AsCdCs2K2P (R3m, #160) by DFT-HSE06 -> unit-cell volume (hexagonal axes, Z = 3) 897.1 Å³
Ru3Si (Fm-3m) by DFT-PBEsol -> unit-cell volume 211.7 Å³, number of formula units Z 4